Calculated properties

Q: What does r2SCAN+U shifted to the HSE06 gap give for SrAg2CoF8 (P1)?
A: The refractive index n (λ → ∞) is 1.78, the ε_inf is 3.18, the refractive index at 589 nm is 2.14, the long-wavelength refractive-index anisotropy is 0.185, the birefringence Δn at 589 nm is 0.566 and the direct optical absorption onset E_onset at 1 μm⁻¹ is 2.17 eV.

Task: estimate the MACE-MPA-0 (machine-learned potential) result for Ta5Mn2 (C2/m).
Answer: Hill shear modulus 82.68 GPa, Young's modulus (Voigt–Reuss–Hill average) 223.2 GPa, νH 0.350, longitudinal acoustic velocity (polycrystalline average) 4.872 km/s, transverse acoustic velocity vT in polycrystalline form 2.341 km/s and Debye characteristic temperature from elastic data 311.3 K